Simulation summary

Formula; Space group; Theory; Remark; Result
BaBeSiO4; Cm; DFT-PBEsol; -; "unit cell volume (14 atoms) 189.1 Å³; volume per atom 13.50 Å³"
orthorhombic Zn₃P₂O₈; #64; DFT-r2SCAN; -; unit cell volume (52 atoms) 582.4 Å³
demicheleite-(I) (BiSI); -; PET-MAD-S 1.6+D3(BJ) (machine-learned potential); -; "unit cell volume (Z = 4) 371.8 Å³; volume per atom 30.98 Å³"
orthorhombic Cs₂PtI₂Br₂; #25; DFT-r2SCAN; -; "unit cell volume 328.3 Å³; number of formula units Z 1"
orthorhombic NaCdF₃; #62; DFT-r2SCAN; -; "unit cell volume 277.8 Å³; number of formula units Z 4"
zinc-blende InP; F-43m; DFT-PBE; -; unit cell volume (8 atoms) 210.3 Å³
monoclinic KMgScTe₃; #11; r²SCAN+rVV10; -; "unit cell volume 396.2 Å³; number of formula units Z 2"
Bi2Sb2SeTe5; Imm2; SevenNet-0 (machine-learned potential); -; "unit cell volume 656.0 Å³; number of formula units Z 2"
Al2GeO5; Cmcm; MACE-MPA-0 (machine-learned potential); -; "unit cell volume 325.6 Å³; number of atoms in the cell 32"
monoclinic Li₂CdSiS₂Te₂; #5; PET-OMat-S (machine-learned potential); -; "unit cell volume (Z = 2) 407.4 Å³; volume per atom 25.46 Å³"
hexagonal VCu₃; #194; DFT-PBEsol; not the ground state; unit cell volume (8 atoms) 95.96 Å³
orthorhombic Na₅BO₄; #23; DFT-r2SCAN; -; "unit cell volume 241.2 Å³; number of atoms in the cell 20"
monoclinic TiSn₂Se₆; #12; PBE+D3(BJ); -; "unit cell volume 432.8 Å³; number of formula units Z 2"
rhombohedral BaPb₃; #166; MACE-MPA-0 (machine-learned potential); -; "unit cell volume (hexagonal axes) 1260 Å³; number of atoms in the cell 36"
monoclinic Ba₃Zn₂Sn₃Pb; #8; DFT-r2SCAN; -; "unit cell volume 599.9 Å³; number of atoms in the cell 18; volume per atom 33.33 Å³"
rock-salt ZnS; -; DFT (LDA); -; "unit cell volume 121.8 Å³; number of atoms in the cell 8; volume per atom 15.23 Å³"
hexagonal Cr₂SiBi; #187; r²SCAN+rVV10; -; unit cell volume (4 atoms) 75.88 Å³
cubic Cs₃TaS₄; #217; r²SCAN+rVV10; -; unit cell volume (Z = 2) 579.4 Å³
trigonal YAl₂Ge₂; #164; DFT-r2SCAN; -; "unit cell volume 103.6 Å³; number of atoms in the cell 5; volume per atom 20.71 Å³"
Cu8Ag; I4/mmm; EAM (force field); -; "unit cell volume 226.2 Å³; number of atoms in the cell 18"
tetragonal ZrTi₂Zn; #123; DFT-r2SCAN; -; "unit cell volume (4 atoms) 71.00 Å³; volume per atom 17.75 Å³"
tetragonal ordered Si₀.₁₂₅Ge₀.₈₇₅; #121; PET-OMat-S (machine-learned potential); -; "unit cell volume 374.7 Å³; number of atoms in the cell 16; volume per atom 23.42 Å³"
InGaAs2; R-3m; PET-MAD-S 1.6 (machine-learned potential); -; "unit cell volume (hexagonal axes) 251.0 Å³; number of formula units Z 3"
triclinic InSb₃₁O₄₈; #1; r²SCANh; -; "unit cell volume 1366 Å³; number of formula units Z 1"